Calculated properties

| crystal | space group | case | method | Abbe number |
|---|---|---|---|---|
| YHfO$_{2}$N | #160 | gap: HSE06, wavelength: 589, thickness: 500 | an independent-particle absorption spectrum (r²SCAN+rVV10, shifted to HSE06's gap) | 28.6 |
| S$_{3}$O$_{8}$ | #1 | gap: HSE06, wavelength: 589, thickness: 500 | an independent-particle absorption spectrum (r²SCAN+rVV10, shifted to HSE06's gap) | 53.4 |
| CsLuO$_{2}$ | #122 | gap: HSE06, wavelength: 589, thickness: 500 | an independent-particle absorption spectrum (r²SCAN, shifted to HSE06's gap) | 40.0 |
| ordered Mg$_{0.5}$Cd$_{0.5}$O | #227 | gap: HSE06, wavelength: 589, thickness: 500 | an independent-particle absorption spectrum (r²SCAN, shifted to HSE06's gap) | 22.2 |